Simulation summary

Formula	Space group	Case	Method	Sommerfeld coefficient γ [mJ/(mol K²)]
HfRhAs	-	(10-10) film, about 11 Å thick (on the ordered crystal's own axes)	PBEsol+DMFT	5.643
FePd3Al4	P4/mmm	-	PBEsol+DMFT	7.200
Ta2V2C3	#12	(001) surface plane, film 5.0 angstroms in thickness	PBEsol+DMFT	13.797
W2Fe3P	#194	-	PBEsol+DMFT	28.134
Ta4CoP	#124	(101) surface plane, film 5.7 angstroms in thickness	PBEsol+DMFT	12.906
HfVGe	#129	-	PBEsol+DMFT	3.252
MgZrCo	Cmcm	at 3 GPa	PBEsol+DMFT	5.142
NbWS4	#166	superlattice, 1/1 stacking	PBEsol+DMFT	9.012